Simulation summary

MgV₂S₃ (R3̄c, rhombohedral)
functional: PBEsol+DMFT at 600 K, paramagnetic
largest instantaneous local moment along one axis by DMFT: 3.03 μB
paramagnet's largest lasting local moment along one axis by DMFT: 2.88 μB
gap of the paramagnet by DMFT: 1.4 eV